Simulation summary

Q: What does r²SCAN give for Ag4Zn7Ga in P-3m1?
A: The average QTAIM charge of Ag is -0.18 e, the average QTAIM charge of Zn is 0.11 e and the average QTAIM charge of Ga is -0.08 e.